DFT results

r²SCAN+rVV10 gives AuGdTe2 [P-421m, No. 113] an energy above the convex hull of 59 meV atom⁻¹, an E_coh of 4.27 eV per atom, a mass density of 8.80 g/cm³ and a formation enthalpy with spin-orbit coupling of -0.979 eV per atom.
r2SCAN predicts that YSc2NpO8 [Cmmm] has an energy above the convex hull of 88 meV atom⁻¹, an E_coh of 6.64 eV per atom, a mass density of 5.65 g/cm³ and a formation enthalpy with spin-orbit coupling of -3.403 eV per atom.
r2SCAN predicts that MnCuLaSe3 [P21/m, No. 11] has an energy above the convex hull of 24 meV atom⁻¹, an E_coh of 4.42 eV per atom and a mass density of 6.01 g/cm³.
r²SCAN+U gives Mn2P3O11 [P-1, No. 2] an energy above the convex hull of 40 meV atom⁻¹ and a mass density of 3.29 g/cm³.
r²SCAN+rVV10 predicts that VCeBa3S6 [R-3c, No. 167] has an energy above the convex hull of 0.0 meV atom⁻¹, an E_coh of 5.36 eV per atom and a mass density of 4.65 g/cm³.
r²SCAN+U predicts that TbFe3(BO3)4 (terbium iron borate) [P3121, No. 152] (remark: 4f levels left out) has an energy above the convex hull of 18 meV atom⁻¹, a mass density of 4.69 g/cm³ and a net non-4f magnetic moment of 0.00 μB per formula unit.
r²SCAN+rVV10 predicts that LiRb2GeI5 [Cmc21, No. 36] has an energy above the convex hull of 17 meV atom⁻¹, an E_coh of 2.79 eV per atom, a mass density of 4.22 g/cm³ and a formation enthalpy with spin-orbit coupling of -1.152 eV per atom.
r2SCAN predicts that LaK2IO6 [Fm-3m, No. 225] has an energy above the convex hull of 0.0 meV atom⁻¹, an E_coh of 4.25 eV per atom, a mass density of 4.77 g/cm³ and a formation enthalpy with spin-orbit coupling of -1.849 eV per atom.